Simulation summary

Within PET-OMat-S (machine-learned potential), CsSbBr6 (space group #148) is found to have a unit cell volume (hexagonal axes, 24 atoms) of 988.7 Å³.